Calculated properties

Co₈RhPt in #83, (001) plane strained biaxially by +3%, remaining dimensions unchanged by PBEsol+DMFT → linear specific heat coefficient γ 242.4 mJ/(mol K²)
Ni6Cu5Al in Immm by PBEsol+DMFT → linear specific heat coefficient γ 28.03 mJ/(mol K²)
Ti7Ga2O6 in C2/m by PBEsol+DMFT → linear specific heat coefficient γ 22.68 mJ/(mol K²)
Fe3Al2Si in P-3m1, +2% biaxial strain in the (0001) plane, other dimensions held by PBEsol+DMFT → linear specific heat coefficient γ 23.358 mJ/(mol K²)
Mn₂BaNP in #63, pressurized to 5 GPa by PBEsol+DMFT (remark: not the ground state) → linear specific heat coefficient γ 68.75 mJ/(mol K²)
Mo₂VTi₂ in #166 by PBEsol+DMFT → linear specific heat coefficient γ 20.645 mJ/(mol K²)
AgCoTi in #107, pressurized to 7.5 GPa by PBEsol+DMFT → linear specific heat coefficient γ 6.597 mJ/(mol K²)
AlRh₂Mg in #225 by PBEsol+DMFT → linear specific heat coefficient γ 2.836 mJ/(mol K²)
InV₃ in #223 by PBEsol+DMFT → linear specific heat coefficient γ 33.332 mJ/(mol K²)
CoPt₂TiGe₂ in #187 by PBEsol+DMFT → linear specific heat coefficient γ 23.502 mJ/(mol K²)
Co2Ni2GeSi in P4mm, on the lattice of Pt2Ni2GeSi by PBEsol+DMFT → linear specific heat coefficient γ 39.006 mJ/(mol K²)
Al₅Cu₄Rh in #123 by PBEsol+DMFT → linear specific heat coefficient γ 6.26 mJ/(mol K²)
Co₂TiSi, (110) slab, ~8 Å thick by PBEsol+DMFT → linear specific heat coefficient γ 14.408 mJ/(mol K²)
BiNbSc in #139 by PBEsol+DMFT → linear specific heat coefficient γ 5.139 mJ/(mol K²)
InNi₂Pd in #123, +2% (001) biaxial strain by PBEsol+DMFT → linear specific heat coefficient γ 28.684 mJ/(mol K²)
Co₂Y₄Mg₃ in #10, ε_[100] = -0.75%, uniaxial by PBEsol+DMFT → linear specific heat coefficient γ 22.230 mJ/(mol K²)
PtNi7 in P-6m2, on the lattice of CoNi7 by PBEsol+DMFT → linear specific heat coefficient γ 107.28 mJ/(mol K²)
Ti2ZnGa in P4/mmm by PBEsol+DMFT → linear specific heat coefficient γ 13.116 mJ/(mol K²)
PdCo₃ in #187 by PBEsol+DMFT → linear specific heat coefficient γ 100.64 mJ/(mol K²)
GaFeTi₂ in #216, in the Mn₂FeGa lattice by PBEsol+DMFT → linear specific heat coefficient γ 15.272 mJ/(mol K²)
VNa₂S₂F in #12, sheared by +3.38% between the [010] and [100] axes by PBEsol+DMFT → linear specific heat coefficient γ 11.718 mJ/(mol K²)
AgTi₂ in #65 by PBEsol+DMFT → linear specific heat coefficient γ 18.738 mJ/(mol K²)
Zn₂Au₂Ni (0 0 1) surface in #12, 15.9 Å thick by PBEsol+DMFT → linear specific heat coefficient γ 6.515 mJ/(mol K²)
ordered Zr₀.₈Ti₀.₂O in #12 by PBEsol+DMFT → linear specific heat coefficient γ 1.770 mJ/(mol K²)